Mg6PtAg2 (P-3m1) / EAM (force field) / unit cell volume: 180.8 Å³ / number of formula units Z: 1 / volume per atom: 20.09 Å³
ordered Al0.25In0.75P0.5As0.5 (Pm) / DFT-PBE / conventional cell volume: 211.1 Å³ / number of atoms in the cell: 8
spinel zinc orthosilicate / MACE-MPA-0 (machine-learned potential) / volume of the unit cell (56 atoms): 565.2 Å³
Mn3B4 (Immm) / B3LYP / conventional cell volume: 119.1 Å³ / number of atoms in the cell: 14
Sc5SeS4 (R-3m) / DFT (r2SCAN) / volume of the conventional unit cell (hexagonal axes): 545.7 Å³ / number of formula units Z: 3 / volume per atom: 18.19 Å³
Ti2P3NO13 (Cc) / r2SCAN+U / volume of the conventional unit cell (Z = 4): 945.4 Å³
Y3Sc5C2N2S4 (Cm) / HISS / conventional cell volume: 510.5 Å³ / number of atoms in the cell: 32
ordered Sr0.5Ca1.5Ge0.5Si0.5 (Pmn21) / hybrid DFT (HSE06) / volume of the conventional unit cell: 351.8 Å³ / number of atoms in the cell: 12
BaPd2Al (R-3m) / DFT (r2SCAN) / cell volume V (hexagonal axes): 285.5 Å³ / number of formula units Z: 3
Co2GeSi (P21) / DFT (r2SCAN) / unit cell volume (8 atoms): 90.01 Å³ / volume per atom: 11.25 Å³
LaZrGe3 (P63/mmc) / DFT (r2SCAN) / unit cell volume (10 atoms): 222.9 Å³
Co2Ni3 (I4/mmm) / DFT (r2SCAN) / volume of the conventional unit cell: 105.9 Å³ / number of formula units Z: 2
ordered Y2AgIn0.5Ga0.5 (R-3m) / r2SCAN+D3(BJ)-ATM / cell volume V (hexagonal axes, 24 atoms): 577.9 Å³
In2PSb (P3m1) / DFT-PBEsol / volume of the conventional unit cell: 238.4 Å³ / number of atoms in the cell: 8
Hg3HfCl6 (P-1) / rev-vdW-DF2 / unit cell volume: 268.3 Å³ / number of atoms in the cell: 10
Ru4Al3Ge (Pmmm) / DFT (r2SCAN) / unit cell volume: 106.2 Å³ / number of formula units Z: 1
TlSe-type thallium indium sulfide / MACE-MPA-0 (machine-learned potential) / volume of the conventional unit cell (16 atoms): 436.2 Å³ / volume per atom: 27.27 Å³
ordered K0.5Na0.5InBr2 (P2/m) / DFT (r2SCAN) / unit-cell volume (8 atoms): 272.3 Å³
URhGa (P-62m) / DFT (r2SCAN) (remark: doubtful) / unit-cell volume (Z = 3): 167.6 Å³
Cu3Ge2Sb5 (I-43m) / r2SCAN+rVV10 / unit-cell volume (40 atoms): 834.4 Å³
LiLaPd (P-62m) / optPBE-vdW / cell volume V (Z = 3): 206.1 Å³
Co2RuIr2 (C2/m) / DFT (r2SCAN) / conventional cell volume: 128.0 Å³ / number of atoms in the cell: 10
Cu2SnP2Cl2 (Fmm2) / PBE+D3(BJ) / cell volume (Z = 4): 576.3 Å³
cubic double perovskite barium iron molybdenum oxide / DFT-PBE / volume of the unit cell (40 atoms): 540.4 Å³
K2Mn3S4 (C222) / DFT-PBEsol / unit cell volume (18 atoms): 376.7 Å³ / volume per atom: 20.93 Å³
Ta2VN3 (P-6m2) / PET-OMat-S (machine-learned potential) / volume of the conventional unit cell (12 atoms): 122.9 Å³
MgSnO2F2 (Pmma) / DFT (r2SCAN) / conventional cell volume (Z = 4): 280.3 Å³
HfZrMo4 (F-43m) / DFT (r2SCAN) / volume of the unit cell: 433.6 Å³ / number of formula units Z: 4
CsRbO (P-62m) / r2SCAN+rVV10 / cell volume: 225.7 Å³ / number of atoms in the cell: 9
V5C3P2 (R-3m) / SOGGA / cell volume (hexagonal axes): 308.5 Å³ / number of formula units Z: 3
HfSnS2 (R-3m) / DFT (r2SCAN) / volume of the unit cell (hexagonal axes): 284.8 Å³ / number of formula units Z: 3
Mg6GeO8 (Fm-3m) / DFT (r2SCAN) / cell volume: 586.6 Å³ / number of formula units Z: 4